| formula | symmetry | functional | cell volume V [Å³] | number of formula units Z |
|---|---|---|---|---|
| Nb1 O8 Sc1 Ta1 Y1 | No. 3 | SevenNet-0 (machine-learned potential) | 151.8 | 1 |